Simulation summary

Within PBEsol, scheelite-type calcium molybdate (space group I4_1/a) is found to have a volume of the conventional unit cell of 306.9 Å³, a number of atoms in the cell of 24 and a volume per atom of 12.79 Å³. Within PBE, HfSnS3O (space group Cm) is found to have a volume of the conventional unit cell (24 atoms) of 517.1 Å³ and a volume per atom of 21.55 Å³. Within PBE, Fe (space group I4/mmm) is found to have a volume of the conventional unit cell of 21.70 Å³ and a number of atoms in the cell of 2. Within r2SCAN, ZrMo2N4 (space group Pbcm) is found to have a volume of the conventional unit cell (28 atoms) of 316.1 Å³.